Computed values

1. Pt2PdGe (#69), point defect Ag(Pt) (13-fold site), 1 of 16 replaced: DFT-PBEsol substitution energy 0.6 eV
2. LiNb3O8 (lithium triniobate) (#8): DFT (r2SCAN) effective mass of holes in the b direction 2.0 m₀, mh* (10° from a*) 33 m₀
3. Sr2Ni2Si5Ge (Amm2): DFT (r2SCAN) lowest zone-centre optic mode frequency (negative when imaginary) 109.1 cm^-1
4. C16H12BrN (C2): hybrid DFT (HSE06) computed band gap 4.7 eV
5. Ca2Pt3AlSi4 (#115): DFT (r2SCAN) magnitude of the Al quadrupole coupling constant 6.04 MHz, highest ν_NQR(Al) 1.81 MHz
6. LiHgOCl (#51): r2SCAN+rVV10 in-plane electron mass 0.63 m₀, n-type DOS effective mass 0.61 m₀, effective density of states in the conduction band at 300 K 1.2e+19 cm^-3, energy separation to the next conduction band 1.34 eV, effective mass of holes 1.3 m₀, in-plane hole effective mass 0.86 m₀
7. BaCaLa2O5 (#71): r2SCAN+D3(BJ)-ATM formation enthalpy -3.3 eV atom⁻¹
8. TcHICl6 (P1): r2SCAN+rVV10 Néel point 28 K, magnetic ordering temperature in the mean-field approximation 45 K, θCW -56 K, energy width of the spin-wave spectrum 8.7 meV, spin-wave velocity along the fastest direction 6.6 km/s, slowest magnon speed 1.2 km/s
9. Ba2Gd(CO3)2F3 (#60): hybrid DFT (HSE06) computed lowest direct bandgap 7.34 eV
10. Pt2In14Ga3O8F15 (#148): DFT (r2SCAN) minimum Ga–O interatomic distance 1.86 angstrom, minimum Ga–F interatomic distance 1.89 angstrom, minimum In–F interatomic distance 2.17 angstrom, minimum In–O interatomic distance 2.26 angstrom, minimum Pt–In interatomic distance 2.58 angstrom
11. Dy4Po3S4 (#12): r2SCAN+rVV10 (remark: 4f levels left out) E_above_hull 0.0 meV/atom, crystal density 7.58 g/cm³, SOC-corrected formation energy -1.843 eV atom⁻¹
12. Au6In2SnSb (#187): PET-OMat-S (machine-learned potential) volume 23 A^3/atom
13. Pb2HgO2I2 (#12), (001) facet: band alignment in G0W0 (on r2SCAN's bands) surface ionisation potential of the most stable crystal face from one-shot GW 6.91 eV, surface G0W0 electron affinity 3.90 eV
14. Sc5Ag4Ga (#123): DFT (r2SCAN) volume 20 A^3/atom
15. Rb2ScSbTe4 (P2/m): SevenNet-0 (machine-learned potential) bulk modulus K 27 GPa
16. Ag5Br4F2 (#12): r2SCAN+rVV10 4d-projected local density of states at the Fermi level per eV per silver atom 0.42, 4p-projected local density of states at the Fermi level per eV per bromine atom 0.60, 2p-projected local density of states at the Fermi level per eV per fluorine atom 0.23